CdGeIn2Sb4 (space group I-42m) by DFT (r2SCAN) -> formation energy -0.12 eV per atom
As2Sr4Te (space group Fd-3m) by r2SCAN+rVV10 -> bulk modulus 31 GPa
beta-O7P2Sn2 by DFT (r2SCAN) -> shear modulus 14.0 GPa, Young's modulus 33.1 GPa, Poisson ratio 0.18, density 3.95 g/cm³, hydrostatic bulk modulus 14.6 GPa, universal anisotropy index 3.8; vs experiment: O7P2Sn2 (phase not stated): density 4.009 g/cm³ (amorphous powder)
CdGeIn2N4 (space group I-42m) by DFT (r2SCAN) -> bulk modulus 150 GPa
ordered ZnGa1.75Al0.25 (space group P-3m1) by DFT (r2SCAN) -> mean Bader charge (Zn) 0.06 e, mean Bader charge (Ga) -0.16 e, mean Bader charge (Al) 0.88 e
Mg2NiO3 (space group Immm) by hybrid DFT (HSE06) -> computed band gap 5.28 eV
Bi2GeO5 (space group Cmc2_1), Ge_{i} by r2SCAN with HSE06 band edges (remark: further charges may be stable) -> unpaired electrons (charge +4) 0.00, unpaired electrons (charge +3) 1, unpaired electrons (charge 0) 0.00
Ca2CdPSb (space group Cmc2_1), +1% uniaxial strain along [100] by DFT (PBEsol) -> hole mass (harmonic mean over directions) 0.344 m_e, energy relative to the unstrained cell 0.612 meV/atom, uniaxial stress, positive in tension 0.817 GPa
Cl8Cs2Sr3 (space group C2/m) by r2SCAN+rVV10 -> nearest neighbours (Sr–Cl) 2.85 Å, nearest neighbours (Cs–Cl) 3.39 Å
Ni2SnTe3 (space group P-3m1) by r2SCAN+rVV10 -> reflectance (450 nm) 54 %, reflectance (550 nm) 60 %, reflectance (633 nm) 64 %, reflectance (650 nm) 64 %
Hg6S2TeSe3 (space group P1) by DFT (r2SCAN) -> density 7.721 g/cm³, mean distance to the nearest neighbour 2.619 Å, lattice constant a 7.130 Å, lattice constant b 7.534 Å, lattice constant c 7.540 Å, mean distance from Se to its 4 nearest neighbours 2.686 Å
BaZnCm2O5 (space group I4/mcm) by DFT (r2SCAN) -> distance to the next valence band of its spin 0.24 eV
BaIO6Y (space group P312) by DFT (r2SCAN) -> electron density of states mass 0.62 m_e, effective density of conduction states at 300 K 1.2e+19 per cm³, distance to the next conduction band 3.57 eV, hole mass 4.5 m_e, hole density of states mass 3.6 m_e, effective density of valence states at 300 K 1.7e+20 per cm³
AgO2Sr (space group C2/m) by DFT (r2SCAN) -> energy above hull 14 meV/atom, cohesive energy 4.24 eV/atom, density 6.13 g/cm³
Al5Cu2Ir2Ni (space group Cm) by DFT (r2SCAN) -> volume 14.2 Å³ per atom
LaMnO6Sb (space group P312) by hybrid DFT (HSE06) -> computed least direct gap 4.05 eV
YInSe2 (space group R-3m) by r2SCAN+rVV10 -> highest phonon frequency 230 cm-1, highest longitudinal phonon frequency at gamma 230 cm-1, mean phonon frequency 110 cm-1, Debye temperature of the mean phonon frequency 211 K, widest phonon gap 6 cm-1, zero point energy 20.5 meV/atom
Al6CoSi2 (space group P-62m) by DFT (r2SCAN) -> interband ε2 (3 eV) 39, interband ε2 (5 eV) 6.3
Sc3IrRhPb (space group I4/mmm) by PET-MAD-S 1.6 (machine-learned potential) -> shear modulus (Hill average) 37.95 GPa, Young's modulus (Hill average) 99.63 GPa, elastic constant C11 149.3 GPa, elastic constant C12 83.59 GPa, elastic constant C13 57.94 GPa, elastic constant C33 114.8 GPa
Al2InIr3 (space group P4/mmm), V_{Ir}^0 (8-fold site), 24-atom cell, from the pure elements by hybrid DFT (HSE06) (remark: doubtful: it includes the strain energy of another functional's geometry) -> formation energy 2.14 eV
CaMgS2 (space group R-3m) by an estimate of Ce³⁺'s light (r2SCAN+U ΔSCF and a learned potential's force constants) -> estimated Stokes shift of Ce³⁺ 0.16 eV, estimated width of each of Ce³⁺'s two emission bands at 300 K 157 meV
TiPdSi (space group Pnma) by DFT (r2SCAN) -> volume 14.7 Å³ per atom
GeO8Ti3 (space group P2/m) by PBE0 -> formation energy -2.82 eV per atom
Ga2TiZn (space group P4/mmm) by DFT (r2SCAN) -> magnetic moment 0.00 μB per atom